Computed values

* Na3Ni3AsO8 (No. 2): r2SCAN+U magnetic moment 4.00 μB per formula unit
* Sr8SnBi5 (No. 82): r2SCAN+rVV10 total spin moment 0.00 μB/formula unit
* La2TiVO6 (No. 14): DFT-r2SCAN magnetic moment 0.00 μB per formula unit
* GaZr3N5 (Cmc21): DFT-r2SCAN magnetic moment per formula unit 0.00 μB
* VRe2O8 (No. 164): vdW-DF2 (remark: other calculations of this phase find no net moment) total magnetic moment 2.76 μB per formula unit
* Ir7Co (No. 225): DFT-PBEsol total magnetic moment 1.00 μB/formula unit
* Cu2Co2PtNi (No. 123): DFT-r2SCAN (remark: another spin order may be lower) net magnetic moment per formula unit 4.47 μB
* LiSrGa4 (No. 191): DFT-r2SCAN net magnetic moment per formula unit 0.00 μB